* Te2Se, 2D form, 2L, parallel orientation, Te eclipsing Te: LDA (remark: doubtful: a label or description may not fit the structure that was computed) interlayer binding energy of the bilayer 0.350 J/m2
* SrH2S2, 2D form, bilayer, 180° twist, H on top of H: r²SCAN+D3(BJ) interlayer binding energy of the bilayer 0.052 J/m2